crystal & space group & theory & remark & result \\
\hline
MoMn & Pm-3m & r2SCAN & - & conventional cell volume (Z = 1) 28.42 Å³ \\
Na$_4$BaTe$_2$ & R3m, rhombohedral & r2SCAN+rVV10 & - & conventional cell volume (hexagonal axes, 42 atoms) 1549 Å³ \\
TaZn$_3$ & P-6m2, hexagonal & r2SCAN+SOC & - & conventional cell volume (Z = 1) 61.88 Å³; volume per atom 15.47 Å³ \\
GdRh$_2$Si$_2$ & I4/mmm, tetragonal & HSEsol & - & conventional cell volume 159.7 Å³; number of atoms in the cell 10 \\
K$_3$MgGa$_8$ & I-4m2, tetragonal & PBEsol & - & conventional cell volume (24 atoms) 598.6 Å³ \\
BaMg2Sb2 & I4/mmm & HSEsol & - & conventional cell volume 298.8 Å³; number of atoms in the cell 10 \\
YMgGa & P-62m & r2SCAN+rVV10 & - & conventional cell volume (9 atoms) 200.6 Å³ \\
PaUTi & P-3m1, trigonal & r2SCAN & - & conventional cell volume (6 atoms) 120.1 Å³ \\
InAl5N2As4 & Pmm2 & PBEsol & - & conventional cell volume (12 atoms) 223.5 Å³; volume per atom 18.62 Å³ \\
Sr2PtSe & P4/mmm & r2SCAN & - & conventional cell volume 119.8 Å³; number of atoms in the cell 4; volume per atom 29.96 Å³ \\
Ba$_2$B$_2$O$_5$ & P2$_1$/c, monoclinic & r2SCAN & - & conventional cell volume (36 atoms) 564.1 Å³ \\
NaTaN$_2$ & I-42d, tetragonal & vdW-DF3-opt1 & - & conventional cell volume 247.2 Å³; number of formula units Z 4 \\
chalcopyrite AuInTe$_2$ & - & r2SCAN+SOC & - & conventional cell volume (Z = 4) 531.6 Å³ \\
RbLuW$_2$O$_8$ & R-3, rhombohedral & HSE06 & - & conventional cell volume (hexagonal axes) 732.6 Å³; number of formula units Z 3 \\
KBiZr$_2$Se$_6$ & P4/mmm, tetragonal & PBE & - & conventional cell volume 290.3 Å³; number of formula units Z 1 \\
AgAuF$_2$ & R-3m, rhombohedral & r2SCAN+rVV10 & - & conventional cell volume (hexagonal axes, Z = 3) 177.2 Å³; volume per atom 14.77 Å³ \\
Li$_2$SrTiO$_4$ & I-42m, tetragonal & PBEsol+D3(BJ) & - & conventional cell volume 182.7 Å³; number of atoms in the cell 16; volume per atom 11.42 Å³ \\
Rb2CaNiF6 & R-3m & PBE+U & - & conventional cell volume (hexagonal axes) 1028 Å³; number of atoms in the cell 60 \\
Ti$_7$Cr & I4/mmm, tetragonal & MACE-MPA-0 (machine-learned potential) & - & conventional cell volume (Z = 2) 259.6 Å³ \\
PbMg2SSe2 & P-3m1 & PET-OMat-S (machine-learned potential) & - & conventional cell volume 136.5 Å³; number of atoms in the cell 6 \\
zincblende CdSe & - & HSE06 & - & conventional cell volume (Z = 4) 232.1 Å³; volume per atom 29.01 Å³ \\
ordered Mg$_{0.5}$Cd$_{0.5}$Cl$_{2}$ & C2/m, No. 12 & SevenNet-l3i5+D3(BJ) (machine-learned potential) & - & conventional cell volume (12 atoms) 282.6 Å³ \\
BiTiS$_3$ & Pnma, orthorhombic & r2SCAN+rVV10 & - & conventional cell volume (Z = 4) 427.0 Å³ \\
rock-salt AlSb & Fm-3m & r2SCAN & - & conventional cell volume 188.1 Å³; number of formula units Z 4; volume per atom 23.51 Å³ \\
LaSc$_2$Ge$_3$ & P-1, triclinic & r2SCAN & - & conventional cell volume 797.0 Å³; number of formula units Z 6 \\
V$_2$SbTe & P-6m2, hexagonal & PET-OMat-S (machine-learned potential) & not the ground state & conventional cell volume (4 atoms) 84.78 Å³ \\
Sc6AlSnC2 & Fm-3m & PET-OMAD-S (machine-learned potential) & - & conventional cell volume (Z = 4) 715.9 Å³ \\
TaNbC$_2$ & P4/mmm, tetragonal & r2SCAN+SOC & - & conventional cell volume 44.68 Å³; number of formula units Z 1 \\
Na3Ba4AgTe4F4 & P-42m & r2SCAN+rVV10 & - & conventional cell volume 421.0 Å³; number of atoms in the cell 16; volume per atom 26.31 Å³ \\
SrLi$_4$P$_2$ & R-3m, rhombohedral & PET-MAD-S 1.6 (machine-learned potential) & - & conventional cell volume (hexagonal axes, Z = 3) 375.2 Å³ \\
rocksalt ZnO & Fm-3m, cubic & LDA & - & conventional cell volume 74.01 Å³; number of formula units Z 4 \\
hexagonal VB$_2$ & - & PBEsol & - & conventional cell volume 22.99 Å³; number of formula units Z 1 \\